DFT results

amorphous 74ZnO·15MgO·11GeO2 by r2SCAN (remark: a learned potential made the glass) -> dielectric constant κ (static) 10.8
amorphous Ge19Si8Te66Se7 by r2SCAN (remark: a learned potential made the glass) -> dielectric constant κ (static) 20.918
amorphous Hf60Zr18Si13Y9 oxide by r2SCAN (remark: a learned potential made the glass) -> dielectric constant κ (static) 16.821
amorphous Si7As31Sb28Se34 by r2SCAN (remark: a learned potential made the glass) -> dielectric constant κ (static) 24.202
amorphous Al51Ti29La20 oxide by r2SCAN (remark: a learned potential made the glass) -> dielectric constant κ (static) 16.270
amorphous 75SnO2·16.2Al2O3·8.8In2O3 by r2SCAN (remark: a learned potential made the glass) -> dielectric constant κ (static) 12.982
amorphous B44C8N30H18 (at.%, density 1.921 g/cm³) by r2SCAN (remark: a learned potential made the glass) -> dielectric constant κ (static) 5.939
amorphous B60La22Zr18 oxide by r2SCAN (remark: a learned potential made the glass) -> dielectric constant κ (static) 11.568
amorphous Ta81Bi12Zr7 oxide by r2SCAN (remark: a learned potential made the glass) -> dielectric constant κ (static) 21.956
amorphous 69SiO2·14.9Na2O·16.1TiO2 by r2SCAN (remark: a learned potential made the glass) -> dielectric constant κ (static) 6.405
amorphous Ge15As16Te69 by r2SCAN (remark: a learned potential made the glass) -> dielectric constant κ (static) 25.319
amorphous Hf0.66Sr0.34O1.334N0.217 by r2SCAN (remark: a learned potential made the glass) -> dielectric constant κ (static) 17.492
amorphous 66.3SnO2·14.3Ga2O3·19.4ZnO by r2SCAN (remark: a learned potential made the glass) -> dielectric constant κ (static) 13.177
amorphous Si77Al23 oxynitride with 28% N by r2SCAN (remark: a learned potential made the glass) -> dielectric constant κ (static) 6.223
amorphous 70.8SnO2·12.4Ga2O3·16.9ZnO by r2SCAN (remark: a learned potential made the glass) -> dielectric constant κ (static) 15.054
amorphous 58TiO2·31HfO2·11SrO by r2SCAN (remark: a learned potential made the glass) -> dielectric constant κ (static) 23.237
amorphous (SiO2)0.883(Al2O3)0.084(P2O5)0.034 by r2SCAN (remark: a learned potential made the glass) -> dielectric constant κ (static) 4.017
amorphous Si56B33Ti11 oxide by r2SCAN (remark: a learned potential made the glass) -> dielectric constant κ (static) 4.162
amorphous In40Ga32Sn28 oxide by r2SCAN (remark: a learned potential made the glass) -> dielectric constant κ (static) 14.921
amorphous (Al2O3)0.762(La2O3)0.143(CaO)0.095 by r2SCAN (remark: a learned potential made the glass) -> dielectric constant κ (static) 11.693
amorphous Si88Mg12 oxynitride with 87% N by r2SCAN (remark: a learned potential made the glass) -> dielectric constant κ (static) 8.402
amorphous (ZnO)0.8(SiO2)0.14(SnO2)0.06 by r2SCAN (remark: a learned potential made the glass) -> dielectric constant κ (static) 11.074
amorphous 21.9Al2O3·32.9HfO2·15.1Sc2O3·30.1SiO2 by r2SCAN (remark: a learned potential made the glass) -> dielectric constant κ (static) 11.085
amorphous Si0.76La0.24O0.788N0.728 by r2SCAN (remark: a learned potential made the glass) -> dielectric constant κ (static) 11.029
amorphous 27.6Al2O3·50.7SiO2·21.6La2O3 by r2SCAN (remark: a learned potential made the glass) -> dielectric constant κ (static) 11.242
amorphous Si0.81B0.14Ca0.05O1.253N0.418 by r2SCAN (remark: a learned potential made the glass) -> dielectric constant κ (static) 5.08
amorphous 53.1SnO2·33.9GeO2·13In2O3 by r2SCAN (remark: a learned potential made the glass) -> dielectric constant κ (static) 13.470
amorphous Si18As19Sb5Se58 by r2SCAN (remark: a learned potential made the glass) -> dielectric constant κ (static) 8.163
amorphous Si33.33O66.67 (at.%) by r2SCAN (remark: a learned potential made the glass) -> static permittivity relative to vacuum, εr(ω → 0) 3.80, ε∞ 2.14
amorphous 44.9Al2O3·40.6SiO2·14.5ZrO2 by r2SCAN (remark: a learned potential made the glass) -> dielectric constant κ (static) 8.405